Calculated properties

At the PBEsol level, In3AsSeS (C2) shows a cell volume (Z = 2) of 273.0 Å³ and a volume per atom of 22.75 Å³.